Computed values

Compound; Symmetry; System; Functional; Remark; Calculated band-gap energy [eV]
Li4SrSb2; R-3m; +1.5% shear, axes [1-100] and [0001]; mBJ; -; 1.25
La2Zn2SbAsO2; R3m; -; hybrid DFT (HSE06); -; 0.93
Ba7Al4Si9; Fmm2; -; DFT (r2SCAN); -; 0.00
Al6As5Sb; Pmm2; same cell size and shape as Ga6As5Sb; B3PW91; -; 1.99
FrNiPS4; I4/mcm; -; r2SCAN+rVV10; -; 1.26
RbTlAu2Se2; Amm2; -; hybrid DFT (HSE06); -; 1.70
europium digermanide; I4/mmm; -; hybrid DFT (HSE06); -; 0.00
CuGeF4; C2/c; pressure: 6 GPa; hybrid DFT (HSE06); -; 2.85
CuC3N2H4Cl3; P-1; -; hybrid DFT (HSE06); -; 2.92
Ba2CdN2; I4/mmm; -; HSE06@PBE; -; 1.14
PdTeSe; P2_1/m; -; DFT (r2SCAN); -; 0.00
TmZn3P3; P63/mmc; -; hybrid DFT (HSE06); 4f levels left out; 0.87